Simulation summary

We ran HSE12s+SOC on rhombohedral ordered In0.6Ga0.2Al0.2Sb (R3m) (shear strain of +3% between the [0001] and [1-100] directions) (remark: doubtful: the gap is so narrow that the bands may be crossed or inverted) and found that its computed smallest direct gap is 0.115 eV.
We ran DD-r2SCANH on orthorhombic ordered Mg0.875Cd0.125O (Pmmm) and found that its computed smallest direct gap is 6.803 eV.